Simulation summary

Crystal	Space group	Functional	Result
BaRuRhGe2	I-4m2	r²SCAN	conventional cell volume (Z = 2) 211.5 Å³
Fe5Co	P-1	HSE	unit cell volume (6 atoms) 73.09 Å³; volume per atom 12.18 Å³